Simulation summary

| Formula | Space group | Method | Result |
|---|---|---|---|
| MgHfCo₄ | F4̄3m | r²SCAN | magnetisation 0.79 T; spin polarisation at Fermi level -62 % |
| Hf₂FeNi | P4/mmm | r²SCAN | magnetisation 0.18 T; spin polarisation at Fermi level 12 % |
| CoPd₇ | I4/mmm | r²SCAN | magnetisation 0.44 T; spin polarisation at Fermi level -51 % |
| GdAgW2O8 | C2/m | r²SCAN | magnetisation 0.52 T |
| Nb2Co3Zn | P63/mmc | r²SCAN | magnetisation 0.93 T; spin polarisation at Fermi level -16 % |
| TlEuW2O8 | C2/c | r²SCAN | magnetisation 0.43 T |
| K₂NpO₂Cl₄ | C2/m | r²SCAN+U | magnetisation 0.052 T |
| FeRuPtAl | F4̄3m | r²SCAN | magnetisation 0.97 T; spin polarisation at Fermi level -49 % |
| Sr₈CuZn₂ | P1̄ | r²SCAN | magnetisation 0.007 T; spin polarisation at Fermi level -2 % |
| NpBr₃F | Ima2 | r²SCAN+rVV10 | magnetisation 0.25 T |
| VSe2O6 | P4cc | r²SCAN+U | magnetisation 0.047 T |
| LuNiO3 | Imma | r²SCAN+U | magnetisation 0.22 T; spin polarisation at Fermi level 100 % |
| Sr₅Zn₂Ga | I4/mcm | r²SCAN | magnetisation 0.014 T; spin polarisation at Fermi level 33 % |
| Y₄PtS₂ | Cmcm | r²SCAN | magnetisation 0.031 T; spin polarisation at Fermi level -6 % |
| LaZn₃Ti₄O₁₂ | Im3̄ | r²SCAN+U | magnetisation 0.055 T; spin polarisation at Fermi level 100 % |
| BaN | C2/m | r²SCAN+rVV10 | magnetisation 0.062 T; spin polarisation at Fermi level -27 % |